Task: estimate the r2SCAN shifted to the HSE06 gap result for Cu3Ti(PO4)4 [Pm, no. 6].
Answer: calculated onset energy in excess of the band gap Eg 0.12 eV, energy at which direct absorption first reaches 10 per micrometre 1.69 eV, direct absorption coefficient at 589 nm 9.9 per μm and η_max of an ideal 0.5 μm thick solar cell (direct transitions only) 27.3 %

Q: What does DFT-r2SCAN give for Ag2BiScS4 [P2/m, no. 10]?
A: The energy above hull (E_hull) is 39 meV/atom, the atomisation energy per atom is 3.82 eV/atom, the D_calc is 5.93 g/cm^3 and the ΔHf (incl. SOC) is -0.793 eV/atom.

Q: What does PET-OMat-S (machine-learned potential) give for ScAuPd4 [F-43m, no. 216]?
A: The ΔHf is -0.5 eV/atom.

Q: What does r2SCAN+rVV10 give for Fm-3m CaF2(111) on C2/c MgGeO3(11-1)?
A: The separation work is 0.899 J/m2, the shortest nearest-neighbor distance across the interface is 1.97 Å and the interfacial dipole energy is -0.629 eV.